r2SCAN+rVV10 shifted to the HSE06 gap run on C7H7ClO2S [P2_1/c] finished: direct-transition absorption onset at α = 1 × 10⁴ cm⁻¹ = 4.82 eV, calculated onset–gap separation (E_onset − E_gap) = 0.01 eV, direct-transition absorption onset at α = 10 × 10⁴ cm⁻¹ = 4.84 eV, absorption coefficient at 589 nm from direct transitions = 0.00 per μm, ideal solar cell efficiency for a 0.5 μm thick absorber with direct absorption only = 0.0 %
DFT (r2SCAN) run on KPd4Tl6 [I-42m] finished: total magnetic moment per atom = 0.00 μB per atom